Calculated properties

Crystal & Space group & Functional & Net moment per formula unit [μB] \\
\hline
NiPd$_2$ & C2/m & HSE06 & 1.78 \\